- BiAuBa₂(111) surface (Fm3̄m): r2SCAN surface energy σ 0.42 J/m2
- L12 Pb₃La(110) surface (Pm3̄m): r2SCAN surface energy σ 0.59 J/m2
- PH4Br (P4/nmm), (101) surface: r2SCAN+rVV10 surface energy σ 0.34 J/m2
- W₂Ta₂HfB₄C₃(101̄5) surface (P6̄m2): PBEsol surface energy σ 3.54 J/m2
- Pt₃OsSc₄(103) surface (P4/mmm): r2SCAN surface energy σ 1.61 J/m2
- Ga₃Pd₄Mg₂(203̄) surface (C2/m), Ga termination above Pd: r2SCAN surface energy σ 0.95 J/m2
- Ba₂GeP₂(001) surface (P2₁/c), Ge termination above Ba: r2SCAN+rVV10 surface energy σ 0.67 J/m2
- Ca₂GeSe₃(101̄2) surface (P3̄m1): r2SCAN+rVV10 surface energy σ 0.46 J/m2
- TaRhCoZn (I-4m2), (100) surface, 4.0 Å film: LDA (remark: doubtful: it includes the strain energy of another functional's geometry) surface energy σ 2.87 J/m2
- CrLaOS₂(001) surface (Pnma): r2SCAN surface energy σ 0.69 J/m2
- W₂₄N₄₇Br(010) surface (P1): r2SCAN (remark: may be polar) surface energy σ 1.45 J/m2
- wurtz-stannite MgCu₂SiSe₄(110) surface, MgSe termination above CuSe: r2SCAN surface energy σ 0.30 J/m2
- Al₇Ag₂Ca₃(0001) surface (R3̄m), half a layer of Al termination above Ca: r2SCAN surface energy σ 1.00 J/m2
- Rh₃MgB(111) surface (Pm3̄m): r2SCAN+rVV10 surface energy σ 2.29 J/m2
- Ge2Si (I4/mmm), (102) surface: r2SCAN surface energy σ 0.99 J/m2
- Ti₂Zr₃N₅(001) surface (I4/mmm), 11.1 Å thick layer: r2SCAN surface energy σ 1.27 J/m2